Simulation summary

* Sr2ZnPdO5 in Cmc21, N on O's site, site 4a at 0 0.27 0.03: r2SCAN with HSE06 band edges transition level above valence band (+1/0) 0.30 eV, transition level below conduction band (+1/0) 1.62 eV, transition level above valence band (0/-1) 1.71 eV, transition level below conduction band (0/-1) 0.21 eV
* AgCd2InSe4 in I-42m, tetragonal, Sn on the In site (SnIn): r2SCAN+rVV10 with HSE06 band edges transition level above valence band (+1/0) 1.18 eV, transition level below conduction band (+1/0) 0.01 eV
* Sr2LaGaO5 in Fmmm, orthorhombic, vacancy on the Sr sublattice (VSr), Wyckoff site 8f, x = 0.25, y = 0.25, z = 0.25: r2SCAN with HSE06 band edges (remark: further charges may be stable) transition level above valence band (+2/-1) 0.09 eV, transition level below conduction band (+2/-1) 4.90 eV, transition level above valence band (-1/-2) 0.91 eV, transition level below conduction band (-1/-2) 4.08 eV
* Y3CuGeS7 in P63, hexagonal, vacancy on the S sublattice (VS), 6c position, (x, y, z) = (0.1, 0.58, 0.26): DD-RSH-CAM (remark: further charges may be stable) transition level above valence band (+2/0) 1.17 eV, transition level below conduction band (+2/0) 2.10 eV
* BaCaMgSbP in Cmc21, orthorhombic, vacancy on the Ca sublattice (VCa): r2SCAN+rVV10 with HSE06 band edges (remark: further charges may be stable) transition level above valence band (+2/0) 0.13 eV, transition level below conduction band (+2/0) 1.16 eV, transition level above valence band (0/-2) 0.22 eV, transition level below conduction band (0/-2) 1.07 eV
* ordered CdTe0.25Se0.25S0.5 in I-42m, tetragonal, N on the Te site (NTe): HSE (remark: further charges may be stable) transition level above valence band (+1/-1) 0.10 eV, transition level below conduction band (+1/-1) 1.49 eV
* BaSiO3 (barium metasilicate) in P212121, orthorhombic, K on the Ba site (KBa): r2SCAN with HSE06 band edges (remark: further charges may be stable) transition level above valence band (0/-1) 1.45 eV, transition level below conduction band (0/-1) 4.93 eV
* amorphous La2O3, interstitial Na, mean over sites: HSE (remark: this method failed its lab check; a learned potential made the glass; the carrier often lies away from the defect) transition level above valence band (+1/0) 3.99 eV, transition level below conduction band (+1/0) 0.77 eV